DFT results

Crystal, Symmetry, Functional, E_above_hull [meV atom⁻¹], Atomization energy per atom [eV/atom], DOS at E_F [per eV per atom], Band-structure Sommerfeld coefficient γ_band [mJ/(mol K²)], Density [g/cm^3], Formation energy per atom including spin-orbit coupling [eV/atom]
Sc4In3Sn, Pmm2, r²SCAN, 96, 3.82, 0.85, 16.08, 5.53, -0.508